{"formula": "Si/Si0.28125Ge0.71875 on Si(110)", "xc": "HSE06+SOC", "electron barrier from Si into Si0.28125Ge0.71875 [eV]": 0.122, "hole barrier from Si into Si0.28125Ge0.71875 [eV]": -0.776, "calculated energy gap of Si [eV]": 1.123, "calculated energy gap of Si0.28125Ge0.71875 [eV]": 0.469}
{"formula": "MgScGaO4", "sg": "Imma, orthorhombic", "xc": "DFT-PBEsol", "GH [GPa]": 87.58, "VRH Young's modulus [GPa]": 224.8, "Hill-averaged Poisson ratio": 0.283, "longitudinal acoustic velocity (polycrystalline average) [km/s]": 8.088, "speed of sound (shear waves, polycrystal) [km/s]": 4.447}